{"formula": "ZrMoP", "sg": "P4/nmm", "xc": "PBEsol with the coupling to phonons", "γ [mJ/(mol K²)]": 5.28}